Computed values

* SrSn3Ti4O12 in Amm2: PET-OMat-S (machine-learned potential) cell volume 564.3 Å³, number of atoms in the cell 40, volume per atom 14.11 Å³
* Hf3N2S in P63/mmc: r2SCAN+rVV10 cell volume V (Z = 2) 158.8 Å³